DFT results

compound, space group, system, functional, remark, result
rhombohedral ZnAlPSe, R3m, "ε_biax = +2.4% in the (0001) plane, all other strains zero", DFT-PBEsol, -, energy difference ΔE with respect to the unstrained lattice 12.41 meV per atom; half-trace of the in-plane stress tensor (compression negative) 3.990 GPa
monoclinic LaCN2Cl, P21/m, (001) in-plane biaxial strain of -3.6%, revTPSS, -, energy difference ΔE with respect to the unstrained lattice 28.23 meV per atom; half-trace of the in-plane stress tensor (compression negative) -8.007 GPa
BaCuO2, Cmmm, "+1.6% uniaxial strain along [010], other dimensions held", r2SCAN+rVV10, -, energy difference ΔE with respect to the unstrained lattice 3.097 meV per atom; uniaxial normal stress (compression negative) 4.063 GPa
monoclinic Sn2O3, P21/c, "ε_biax = -2.25% in the (001) plane, all other strains zero", DFT-r2SCAN, -, energy difference ΔE with respect to the unstrained lattice 12.57 meV per atom; half-trace of the in-plane stress tensor (compression negative) -6.701 GPa
SrAg3Al2, P6/mmm, +3% uniaxial strain along [0001], DFT-HSE06, doubtful, energy difference ΔE with respect to the unstrained lattice 7.845 meV per atom
orthorhombic ordered Sr0.5Ca0.5Y2O4, Amm2, (001) in-plane biaxial strain of +2.4%, PET-OMAD-S (machine-learned potential), -, energy difference ΔE with respect to the unstrained lattice 10.84 meV per atom; half-trace of the in-plane stress tensor (compression negative) 4.964 GPa
3R-CuAlO2, -, (10-10) in-plane biaxial strain of +1.5%, DFT-PBEsol, -, energy difference ΔE with respect to the unstrained lattice 5.914 meV per atom; half-trace of the in-plane stress tensor (compression negative) 6.833 GPa
tetragonal LuB2C2, P4/mbm, under +1.5% shear between [110] and [001], PET-MAD-S 1.6 (machine-learned potential), -, energy difference ΔE with respect to the unstrained lattice 0.452 meV per atom; tangential stress 0.988 GPa
monoclinic SiO2, C2, [100] axis strained uniaxially by +0.75%, CHGNet 0.3.0 (machine-learned potential), -, energy difference ΔE with respect to the unstrained lattice 0.165 meV per atom; uniaxial normal stress (compression negative) 0.408 GPa
β-GaSe, P63/mmc, [1-100] axis strained uniaxially by -1.5%, DFT (LDA), -, energy difference ΔE with respect to the unstrained lattice 1.688 meV per atom; uniaxial normal stress (compression negative) -1.409 GPa
monoclinic Zr2TiPd2Ni2As4, Pm, (001) in-plane biaxial strain of -3%, DFT-PBEsol, -, energy difference ΔE with respect to the unstrained lattice 24.65 meV per atom; half-trace of the in-plane stress tensor (compression negative) -8.336 GPa
Nb12MoW3, I4/mmm, -0.5% biaxial strain in the (001) plane, MACE-MPA-0 (machine-learned potential), -, energy difference ΔE with respect to the unstrained lattice 1.032 meV per atom; half-trace of the in-plane stress tensor (compression negative) -1.905 GPa